First-principles data

Compound; Symmetry; Theory; Result
Sc2Mg3Ag; Pmm2; r²SCAN; "resistivity times mean free path along worst axis 18.0 ×10⁻¹⁶ Ω m²; spin polarisation of current 11 %"
titanium niobium tin nitride (TiNbSnN); P-6m2; r²SCAN; "states at the Fermi level per eV per atom of its element (Ti 3d) 0.67; states at the Fermi level per eV per atom of its element (Nb 4d) 0.68; states at the Fermi level per eV per atom of its element (Sn 5s) 0.027; states at the Fermi level per eV per atom of its element (Sn 5p) 0.19; states at the Fermi level per eV per atom of its element (N 2p) 0.082"
Sr-Mg-Bi compound SrMg2Bi2; C2/m; r²SCAN+D4; calculated band gap 0.41 eV
strontium palladium oxide (SrPd2O4); I4_1/a; r²SCAN; "site moments (Pd) 0.47 μB; site moments (O) 0.20 μB"